Calculated properties

LaCuGe3 (I4mm, #107) by r²SCAN with the coupling to phonons → Sommerfeld constant γ from r2SCAN 5.87 mJ/(mol K²)
Co3BeSi4 (R-3m) by r²SCAN with the coupling to phonons → Sommerfeld constant γ from r2SCAN 11.00 mJ/(mol K²)
MgZnGa2 (P4/mmm, #123) by r²SCAN with the coupling to phonons → Sommerfeld constant γ from r2SCAN 4.91 mJ/(mol K²)